Q: What does r²SCAN+rVV10 give for C6HN2OS4 in #43?
A: The cell volume V (224 atoms) is 3015 Å³.